With DFT (r2SCAN), we obtain for Pd4Y3Si4 [Immm, No. 71] a mean Bader charge (Y) of 1.79 e, a mean Bader charge (Pd) of -1.15 e and a mean Bader charge (Si) of -0.19 e.
Calculations on Zr2ON2 [P1, No. 1] with r²SCAN + spin-orbit coupling yield a valence spin splitting of 0.00 meV and a conduction spin splitting of 0.00 meV.
With r²SCAN+rVV10, we obtain for HfInTlBr6 [P-31c, No. 163] a field gradient Vzz (Hf) of 0.73 ×10²¹ V/m², a field gradient's asymmetry (Hf) of 0.00, a quadrupole coupling size (Hf) of 59.7 MHz, a highest NQR line (Hf) of 12.8 MHz, a field gradient Vzz (Br) of 13.9 ×10²¹ V/m² and a field gradient's asymmetry (Br) of 0.79.
With HSE12s, we obtain for La2NiAg [P4/mmm] a computed band gap of 0.00 eV.
With HSE06+D3, we obtain for Al2S2ClBr [Cm, No. 8] a density of 2.429 g/cm³, a mean distance to the nearest neighbour of 2.206 Å, a lattice constant a of 14.13 Å, a lattice constant b of 3.671 Å, a lattice constant c of 6.730 Å and a β of the conventional cell of 113.9 °.
Calculations on GaPd4La2Ge3 [P-4m2, No. 115] with DFT (r2SCAN) (remark: metallic, and in good metals electrons carry most of the heat) yield a bulk over shear modulus of 3.31, a longitudinal sound speed of 4.38 km/s, a transverse sound speed of 2.03 km/s, a mean sound speed of 2.29 km/s, a Debye temperature of 253 K and a minimum lattice thermal conductivity of 0.65 W/(m K).
With DFT (PBEsol), we obtain for a neutral missing Ti atom in Ti2LaKO6 [P4/mmm, No. 123] (40-atom cell) (remark: doubtful: the moment doesn't fit the electron count, so bands are partly filled on this k-mesh) a net spin moment of the cell of 3.558 μB and a largest spin moment on one atom of 0.648 μB.
Calculations on a neutral O self-interstitial in VBiO4 [Pnna, No. 52] (48-atom cell, from the pure elements) with BEEF-vdW (remark: doubtful: it includes the strain energy of another functional's geometry) yield a formation energy of 1.46 eV.
Calculations on melt-quenched amorphous Al2O3-SiO2-MgO-P2O5 (molar ratio 26.1:39.2:30.1:4.6) with r²SCAN+rVV10 (remark: a learned potential made the glass; this method failed its lab check; its conductivities tend to be low) yield a Allen-Feldman thermal conductivity (100 K) of 0.496 W/(m K), a Allen-Feldman thermal conductivity (150 K) of 0.736 W/(m K), a Allen-Feldman thermal conductivity (200 K) of 0.907 W/(m K), a Allen-Feldman thermal conductivity (250 K) of 1.03 W/(m K), a Allen-Feldman thermal conductivity (400 K) of 1.23 W/(m K) and a Allen-Feldman thermal conductivity (500 K) of 1.30 W/(m K).
With r²SCAN+U, we obtain for HgZnNiF6 [P-31c] a field gradient Vzz (F) of -8.40 ×10²¹ V/m² and a field gradient's asymmetry (F) of 0.56.
Calculations on an O-for-N substitution in RbC4N5 [P21/c, No. 14] (site 4e at 0.43 0.22 0.77) with hybrid DFT (HSE06) yield a transition level above valence band (+1/0) of 2.54 eV, a transition level below conduction band (+1/0) of 2.45 eV, a transition level above valence band (0/-1) of 3.69 eV and a transition level below conduction band (0/-1) of 1.30 eV.
Calculations on BaLaMn2S5 [P4/mmm] (+1.5% biaxial strain in the (001) plane) with hybrid DFT (HSE06) yield a computed band gap of 0.00 eV.
Calculations on Ag2FeGaO4 [P-3m1] with hybrid DFT (HSE06) yield a computed least direct gap of 2.29 eV.
With DFT (r2SCAN), we obtain for Al3NiZr2 [R-3m, No. 166] a density of 5.37 g/cm³, an energy above competing phases of 8 meV/atom, a cohesive energy of 5.10 eV/atom and a states at Fermi level of 0.27 per eV per atom.
With DFT (r2SCAN), we obtain for AgCu3La2As4 [P-4m2, No. 115] a nearest neighbours (Cu–As) of 2.38 Å, a nearest neighbours (Ag–As) of 2.64 Å and a nearest neighbours (La–As) of 3.23 Å.
Calculations on the a-Ga0.9Ta0.1O1.6/Ge heterojunction with r²SCAN with hybrid band edges (remark: a learned potential made the glass; this method failed its lab check) yield an electron barrier of 0.684 eV and a hole barrier of 3.696 eV.